First-principles data

Calculations on HfRhP (P-62m) (on the lattice of TaRhP) with WC yield a mean density of states in a window of roughly ±0.2 eV centred on EF of 0.505 states/eV per atom.
Calculations on PdCu2Au (I4/mmm, no. 139) with r2SCAN meta-GGA yield a resistivity–mean free path product along the worst axis of 11.5 ×10⁻¹⁶ Ω m².
Calculations on ScPd5 (P-62m, no. 189) with r2SCAN meta-GGA yield a width of the energy range where the principal components of Re ε differ in sign of 0.00 eV and an average interband ε₂ between 800 and 2500 nm of 31.
Calculations on C12H6Br2Cu2FeN8 (C2/c, no. 15) with r2SCAN+rVV10 yield an electric field gradient Vzz at Br of 78.8 ×10²¹ V/m², a η of the EFG at Br of 0.14, a modulus of the bromine nuclear quadrupole coupling e²Qq/h of 588 MHz and a highest Br NQR frequency of 295 MHz.
With r2SCAN meta-GGA, we obtain for Ag3GeF7 (Cm, no. 8) a highest infrared-active longitudinal optical mode frequency of 634 cm-1.
Calculations on Ce6Mg23As (Fm-3m, no. 225) with r2SCAN meta-GGA yield an enthalpy of formation of -0.2 eV/atom.
Calculations on Cu2HgSiS4 (Pmn21) with r2SCAN meta-GGA yield an enthalpy of formation of -0.5 eV/atom.
With r2SCAN meta-GGA, we obtain for CaBi2Ta2O9 (C2/m, no. 12) a stiffness coefficient c11 of 246 GPa, a stiffness coefficient c12 of 89.9 GPa, a stiffness coefficient c13 of 34.4 GPa, a stiffness coefficient c22 of 235 GPa, a stiffness coefficient c23 of 27.8 GPa and a stiffness coefficient c33 of 133 GPa.
Calculations on Sr3Pt2 (R-3, no. 148) with r2SCAN meta-GGA yield a calculated band gap in the presence of spin-orbit coupling of 0.00 eV.
Calculations on KAg5F8 (P1, no. 1) with r2SCAN shifted to the HSE06 gap yield a calculated blueshift of the absorption onset from the bandgap of 0.06 eV, a direct-transition absorption onset at α = 10 × 10⁴ cm⁻¹ of 1.32 eV and a maximum theoretical PV efficiency for a 0.5-micrometer-thick absorber (direct absorption only) of 31.1 %.
With r2SCAN+rVV10, we obtain for La4BBrCl4 (C2/m, no. 12) a Fermi-level DOS projected onto La 5d orbitals (per eV per La atom) of 0.97, a Fermi-level DOS projected onto La 4f orbitals (per eV per La atom) of 0.074, a Fermi-level DOS projected onto B 2p orbitals (per eV per B atom) of 0.098, a Fermi-level DOS projected onto Br 4p orbitals (per eV per Br atom) of 0.071 and a Fermi-level DOS projected onto Cl 3p orbitals (per eV per Cl atom) of 0.031.
With r2SCAN meta-GGA, we obtain for the (112) surface of ThPd2Si2 (I4/mmm) a vacuum work function of 4.1 eV.
With r2SCAN+rVV10, we obtain for MnTe2 (R-3m, no. 166) a volume magnetization μ0M of 0.45 T and a spin polarization at the Fermi level of 68 %.
With DFT (PBEsol), we obtain for HfSc2Mn3Ge3 (Amm2, no. 38) a mean density of states in a window of roughly ±0.4 eV centred on EF of 0.662 states/eV per atom, a degree of spin polarisation around EF of -22.09 %, a Hill shear modulus of 82.42 GPa, a VRH-averaged elastic modulus E of 204.5 GPa, a Γ-point frequency of the computational cell's topmost phonon branch of 309.0 cm-1 and a highest spin magnetic moment among all atomic sites of 2.258 Bohr magnetons.
With SG4, we obtain for ZrNb2Co4Ge4 (Immm, no. 71) a mean density of states in a window of roughly ±0.4 eV centred on EF of 0.713 states/eV per atom.
Calculations on SrRuIrO6 (P312, no. 149) (600 K) with r2SCAN meta-GGA yield a lattice thermal conductivity of 2.9 W m-1 K-1, a lattice contribution to thermal conductivity in the isotopically pure limit of 2.9 W m-1 K-1, a lattice thermal conductivity at a crystallite size of 100 nm of 2.4 W m-1 K-1, a thermal diffusivity due to phonons of 1.0 mm²/s, a CV per unit volume of 2.77 MJ/(m³ K) and a Cv-weighted anharmonic phonon linewidth as % of frequency of 3.8.
Calculations on IrPtGa2 (P4/mmm, no. 123) with r2SCAN meta-GGA yield a calculated band gap in the presence of spin-orbit coupling of 0.00 eV.
With r2SCAN with HSE06 band edges, we obtain for V on Sc's site in Sr2ScTaO6 (P21/c) (in the growth that favours it most) an E_form (EF at midgap) of -0.18 eV.
With PET-MAD-S 1.6 (machine-learned potential), we obtain for GaSb4As5 (Cm) a lowest Γ-point phonon frequency excluding acoustic modes (imaginary reported as negative) of 21.15 cm-1.
With PET-OMAD-S (machine-learned potential), we obtain for ordered In0.2Al0.8Sb (I-4, no. 82) (remark: without LO-TO splitting) a highest optical phonon frequency at Γ of 307 cm-1.
Calculations on CuGaTe2(11-20) (P3m1, no. 156) (6.4 Å thick film) with DFT (PBEsol) yield an E_vac − E_CBM of 4.5 eV.
Calculations on the (102) surface of BePdSe2 (P42/mmc) with r2SCAN meta-GGA yield a surface energy σ of 0.7 J/m2.
With DFT (PBEsol), we obtain for LuMnCoSi2(103) (P4/nmm, no. 129) a vacuum work function of 4.2 eV.
With r2SCAN meta-GGA, we obtain for Sr2TaO3N (Immm) (remark: has imaginary modes) a high-frequency dielectric constant of 5.30, an optical index n of 2.30, a birefringence Δn of 0.508, an optical reflectivity at photon energies below Eg of 0.156, an optical polarizability of 14.5 Å³ per formula unit and a highest infrared-active longitudinal optical mode frequency of 811 cm-1.